DFT results

NbV3Ge8 (Immm) / PET-OMat-S (machine-learned potential) / unit cell volume (Z = 2) 369.5 Å³
WSSe (R3m) / rev-vdW-DF2 / conventional cell volume (hexagonal axes, Z = 3) 172.7 Å³
LiCrTe2 (R-3m) / r2SCAN / cell volume (hexagonal axes) 351.2 Å³ / number of formula units Z 3
InGa2AuP4 (P-42m) / GFN1-xTB (tight binding) / cell volume V (Z = 1) 184.7 Å³ / volume per atom 23.08 Å³